Calculated properties

Calculations on LaMoO<sub>3</sub> in Pnma (temperature: 300) with Boltzmann equation in the hybrid HSE06 (remark: without scattering by spins) yield an orientationally averaged κ<sub>ph</sub> at T = 300 K from the BTE with HSE06 force constants of 5.34 W m⁻¹ K⁻¹, a lattice contribution to the thermal conductivity at 300 K, minimized over direction (Boltzmann equation, HSE06 hybrid functional) of 4.93 W m⁻¹ K⁻¹ and a ratio of largest to smallest principal lattice thermal conductivity at 300 K from the phonon Boltzmann equation at the HSE06 level of 1.15.
With r2SCAN+rVV10, we obtain for Ba<sub>2</sub>MgSe<sub>3</sub> in Pnma an effective electron mass in the b direction of 0.34 m_0, an electron effective mass along a of 0.50 m_0 and an electron effective mass along [001] of 0.67 m_0.
With r2SCAN+U+rVV10, we obtain for Cl<sub>8</sub>HgMn<sub>3</sub> in R-3m a Mn spin moment magnitude (with SOC) of 4.51 μ_B.
Calculations on CoNi3Si8 in Pm-3m with r2SCAN yield a reflectance at 450 nm of 48 %, a reflectance at 550 nm of 40 %, a reflectance at 633 nm of 35 % and a reflectance at 650 nm of 35 %.
With r2SCAN+rVV10, we obtain for a P-3m1 ZrSe<sub>2</sub>(0001)/F-43m InSb(110) stack an interfacial work of separation of 0.230 J/m^2, a shortest distance across the interface of 3.28 Å and a dipole-induced potential shift at the interface of 0.623 eV.
Calculations on Al<sub>3</sub>MnSi<sub>2</sub>Y<sub>3</sub> in P-62m with r2SCAN yield an E<sub>f</sub> of -0.7 eV/atom.
With r2SCAN+U+rVV10, we obtain for Cl<sub>5</sub>FeRb<sub>3</sub> in I422 an energy above the hull (EAH) of 15 meV per atom and a density ρ of 3.05 g/cm3.
Calculations on an Im-3m Ta(111)/P6<sub>3</sub>/mmc MoTe<sub>2</sub>(0001) stack with r2SCAN+rVV10 yield a shortest distance across the interface of 2.74 Å and a dipole-induced potential shift at the interface of -0.28 eV.
Calculations on Mg<sub>2</sub>Ni<sub>9</sub>V in P4/mmm with r2SCAN yield an E<sub>f</sub> of -0.1 eV/atom.
With r2SCAN+rVV10 with HSE06 band edges, we obtain for the P6<sub>3</sub>/mmc MoS<sub>2</sub>(0001)/Pmn2<sub>1</sub> Cu<sub>2</sub>MgSiSe<sub>4</sub>(010) heterointerface a VBO (MoS<sub>2</sub> relative to Cu<sub>2</sub>MgSiSe<sub>4</sub>) of 0.101 eV and a CBO (MoS<sub>2</sub> relative to Cu<sub>2</sub>MgSiSe<sub>4</sub>) of -0.569 eV.
With r2SCAN, we obtain for In<sub>2</sub>NiPt<sub>3</sub>Y<sub>2</sub> in P3m1 a DOS(E<sub>F</sub>) (with SOC) of 0.58 per eV per atom.
Calculations on La<sub>2</sub>Te<sub>5</sub>Zr in Pnma with r2SCAN+rVV10 yield a Zr quadrupolar coupling magnitude of 21.8 MHz and a highest-frequency Zr NQR line of 6.13 MHz.
Calculations on FeMn<sub>3</sub>Nb<sub>2</sub>Ta<sub>2</sub> in Pmm2 (2/2 superlattice) with PET-OMat-S (machine-learned potential) yield an elastic-constant Debye temperature T<sub>D</sub> of 386.2 K.
With HSE06+SOC, we obtain for Al0.5625Ga0.4375As/Al0.8125Ga0.1875As on GaAs(110) a CBO (Al<sub>0.8125</sub>Ga<sub>0.1875</sub>As relative to Al<sub>0.5625</sub>Ga<sub>0.4375</sub>As) of -0.130 eV, a VBO (Al<sub>0.5625</sub>Ga<sub>0.4375</sub>As relative to Al<sub>0.8125</sub>Ga<sub>0.1875</sub>As) of 0.148 eV, a theoretical bandgap of Al<sub>0.5625</sub>Ga<sub>0.4375</sub>As of 1.943 eV and a theoretical bandgap of Al<sub>0.8125</sub>Ga<sub>0.1875</sub>As of 1.961 eV.
With HSE06, we obtain for bismuth trichloride in R3m a theoretical electronic band gap of 4.6 eV.
With r2SCAN, we obtain for AgAuCa<sub>4</sub>N in Cmcm a mean Ca Bader volume of 15.1 Å³, a mean Ag Bader volume of 45.9 Å³, a mean Au Bader volume of 46.8 Å³ and a mean N Bader volume of 19.1 Å³.